[r2SCAN+U] trigonal CrO6SmTe [P-31c]: cell volume (18 atoms) = 229.3 Å³
[PBE+D3(BJ)] hexagonal AsBi2In2Ti [P-6m2] (remark: not the ground state): conventional cell volume = 197.2 Å³, number of formula units Z = 1
[DFT (PBEsol)] tetragonal BaHf3O6 [P4/mmm]: volume of the conventional unit cell = 135.7 Å³, number of formula units Z = 1
[MACE-MPA-0 (machine-learned potential)] monoclinic N2OSiZr [Cc]: unit cell volume (20 atoms) = 312.5 Å³
[r2SCAN meta-GGA] cubic CoSe3Y4 [Pm-3m]: cell volume (8 atoms) = 190.2 Å³
[DFT (PBE)] tetragonal ErPt3Si [P4mm]: unit cell volume = 89.10 Å³, number of formula units Z = 1
[r2SCAN+rVV10] Zn2ZrTiTe6 [Pm]: cell volume = 2332 Å³, number of formula units Z = 8, volume per atom = 29.15 Å³
[r2SCAN meta-GGA] NbRuSb half-Heusler: cell volume V = 233.9 Å³, number of formula units Z = 4
[r2SCAN meta-GGA] CsCl-type AgLi [Pm-3m]: conventional cell volume = 30.58 Å³, number of atoms in the cell = 2
[r2SCAN meta-GGA] triclinic lithium ditungstate [P-1]: cell volume (22 atoms) = 272.4 Å³
[HSE06 hybrid DFT] rhombohedral BiFeO6SrTi [R3] (remark: not the ground state): cell volume (hexagonal axes) = 370.4 Å³, number of formula units Z = 3, volume per atom = 12.35 Å³
[PET-OMat-S (machine-learned potential)] tetragonal BeHg4Se5 [I-4]: unit-cell volume = 548.5 Å³, number of formula units Z = 2
[r2SCAN meta-GGA] rhombohedral IrNaSe2 [R-3m]: cell volume V (hexagonal axes, 12 atoms) = 245.8 Å³, volume per atom = 20.49 Å³
[MACE-MPA-0 (machine-learned potential)] tetragonal NiTa2 [P4/nmm]: unit-cell volume (Z = 2) = 94.37 Å³
[MACE-MPA-0+D3(BJ) (machine-learned potential)] Sc8Se6TeS5 [P2/m]: volume of the unit cell = 450.0 Å³, number of formula units Z = 1, volume per atom = 22.50 Å³
[r2SCAN+rVV10] trigonal Se4Sn2Te2V [P3m1]: volume of the conventional unit cell = 232.8 Å³, number of atoms in the cell = 9
[r2SCAN+rVV10] rhombohedral F6OSiTi [R3m]: unit-cell volume (hexagonal axes, Z = 3) = 384.8 Å³
[HISS] hexagonal HfTi2 [P6/mmm]: volume of the conventional unit cell = 56.74 Å³, number of atoms in the cell = 3
[r2SCAN meta-GGA] hexagonal B8Nb7Ru6 [P6/m]: unit-cell volume = 245.5 Å³, number of atoms in the cell = 21, volume per atom = 11.69 Å³
[MACE-MPA-0 (machine-learned potential)] orthorhombic CoZnZr [Cmcm]: conventional cell volume = 185.7 Å³, number of formula units Z = 4
[r2SCAN meta-GGA] cubic BiNb7 [Pm-3]: volume of the unit cell = 150.8 Å³, number of formula units Z = 1, volume per atom = 18.85 Å³
[PET-MAD-S 1.6 (machine-learned potential)] cubic F6PbRbRh [F-43m]: unit cell volume = 529.7 Å³, number of formula units Z = 4, volume per atom = 14.71 Å³
[r2SCAN+SOC] HfPd [Cmcm]: volume of the conventional unit cell (8 atoms) = 147.6 Å³
[r2SCAN meta-GGA] Na2RuNbO6 [I212121]: unit cell volume (Z = 4) = 539.6 Å³, volume per atom = 13.49 Å³